According to r2SCAN, ordered In0.75Al0.25Sb0.25P0.75 (space group No. 25) (in the unit cell of In3AlAsP3) has a softest optical mode frequency at q = 0 (negative if unstable) of 60.19 cm-1.
According to r2SCAN, amorphous Fe81B12P7 (remark: a learned potential made the glass) has a density ρ of 7.279 g/cc, a mean coordination number of 12.18, a mean bond distance of 2.510 Å and an E_form of -0.006 eV per atom.